orthorhombic RuInPb (No. 74) by DFT-r2SCAN → cell volume (Z = 4) 270.3 Å³, volume per atom 22.52 Å³
tetragonal MgCd2HgTe4 (No. 111) by DFT (LDA) → cell volume 264.5 Å³, number of atoms in the cell 8
hexagonal Au5Ag (No. 189) by DFT-PBEsol → cell volume (Z = 1) 101.6 Å³
Au3Cu5In8 (P-3m1) by DFT-PBEsol → cell volume 313.3 Å³, number of atoms in the cell 16, volume per atom 19.58 Å³
Ba2PbUO6 (Fm-3m) by DFT-r2SCAN → unit cell volume 719.6 Å³, number of formula units Z 4
tetragonal Cr3Pd12Au (No. 123) by DFT-r2SCAN → unit cell volume 239.0 Å³, number of atoms in the cell 16
orthorhombic nickel trialuminide (No. 47) by DFT (LDA) → cell volume 53.90 Å³, number of formula units Z 1, volume per atom 13.48 Å³
orthorhombic Ba3PSb (No. 59) by DFT-r2SCAN → cell volume (Z = 2) 402.2 Å³, volume per atom 40.22 Å³